Simulation summary

Q: What does r²SCAN+rVV10 give for K3Bi3NpSe8 (R-3m)?
A: The net magnetic moment is 0.00 μB per atom.

Task: estimate the r2SCAN meta-GGA result for BaCu2Ga (P63/mmc).
Answer: net magnetic moment 0.00 μB per atom

Q: What does rev-vdW-DF2 give for FeB-type titanium monoboride?
A: The net magnetic moment is 0.00 μB per atom.

Task: estimate the r2SCAN meta-GGA result for orthorhombic FeNiPt (Pnma).
Answer: net magnetic moment 1.38 μB per atom

Task: estimate the r²SCAN+U result for TiOF (P2/m).
Answer: net magnetic moment 0.00 μB per atom

Q: What does HSE06+D3 give for alacránite (As8S9)?
A: The net magnetic moment is 0.00 μB per atom.

Q: What does r2SCAN meta-GGA give for monoclinic Li2MnCrO4 (C2/m)?
A: The net magnetic moment is 0.00 μB per atom.

Q: What does r2SCAN meta-GGA give for CrPd3Cu2 (Cmmm)?
A: The net magnetic moment is 0.00 μB per atom.

Q: What does r2SCAN meta-GGA give for monoclinic ErTiO3Br (C2/m) (remark: 4f moments left out)?
A: The net magnetic moment is 0.00 μB per atom.

Q: What does r2SCAN meta-GGA give for rhombohedral magnesium hafnate (R3c)?
A: The net magnetic moment is 0.00 μB per atom.

Q: What does r²SCAN+rVV10 give for the (111) surface of cubic Co6BSn2 (Fm-3m) (4.3 Å film)?
A: The net magnetic moment is 1.07 μB per atom.

Q: What does r²SCAN+U give for AlV2O4 (Cm)?
A: The net magnetic moment is 0.00 μB per atom.